Computed values

compound & method & result \\
\hline
Pm-3m LuPd(100) on I-42d MgSiAs2(110) & r2SCAN+rVV10 & shortest distance across 2.78 Å; interface dipole -0.62 eV \\
film of GaSe(0001) [P6_3/mmc] on cubic Si(111), fit 2 & r2SCAN+rVV10 & shortest distance across 2.70 Å \\